CaLa$_2$F$_8$ (space group C2/m, monoclinic)
functional: r2SCAN meta-GGA
isochoric heat capacity (50 K): 46 J/(mol K)
isochoric heat capacity (100 K): 125 J/(mol K)
isochoric heat capacity (200 K): 213 J/(mol K)
isochoric heat capacity (298 K): 243 J/(mol K)
isochoric heat capacity (600 K): 266 J/(mol K)
isochoric heat capacity (1000 K): 272 J/(mol K)

Mg(ClO$_4$)$_2$ (space group P2$_1$/c, monoclinic)
functional: r2SCAN meta-GGA
isochoric heat capacity (50 K): 41 J/(mol K)
isochoric heat capacity (100 K): 84 J/(mol K)
isochoric heat capacity (200 K): 136 J/(mol K)
isochoric heat capacity (298 K): 173 J/(mol K)
isochoric heat capacity (600 K): 232 J/(mol K)
isochoric heat capacity (1000 K): 256 J/(mol K)

Al$_2$CrO$_5$ (space group C2/c, monoclinic)
functional: r2SCAN+U
isochoric heat capacity (50 K): 4.8 J/(mol K)
isochoric heat capacity (100 K): 28.8 J/(mol K)
isochoric heat capacity (200 K): 90.4 J/(mol K)
isochoric heat capacity (298 K): 132.0 J/(mol K)
isochoric heat capacity (600 K): 177.6 J/(mol K)
isochoric heat capacity (1000 K): 191.2 J/(mol K)

CdS (space group R3m, rhombohedral)
functional: r2SCAN+rVV10
isochoric heat capacity (50 K): 17.6 J/(mol K)
isochoric heat capacity (100 K): 30.2 J/(mol K)
isochoric heat capacity (200 K): 42.4 J/(mol K)
isochoric heat capacity (298 K): 46.2 J/(mol K)
isochoric heat capacity (600 K): 49.0 J/(mol K)
isochoric heat capacity (1000 K): 49.6 J/(mol K)
expt.: CdS (P63mc): heat capacity = 47.3 J/(mol K) (298 K)